Simulation summary

## Pb$_{2}$SeTe [R$\bar{3}$m]
PET-OMAD-S (machine-learned potential) results
unit cell volume (hexagonal axes): 370.3 Å³
number of formula units Z: 3

## AgAuS [P2$_{1}$]
DFT-r2SCAN results
unit cell volume: 283.2 Å³
number of atoms in the cell: 12
volume per atom: 23.60 Å³

## MgAu$_{2}$Al [P6$_{3}$/mmc]
DFT-r2SCAN results
cell volume V: 142.9 Å³
number of formula units Z: 2
volume per atom: 17.86 Å³

## Sc$_{3}$AsSe$_{6}$ [P$\bar{1}$]
r2SCAN+rVV10 results
cell volume: 979.6 Å³
number of atoms in the cell: 40
volume per atom: 24.49 Å³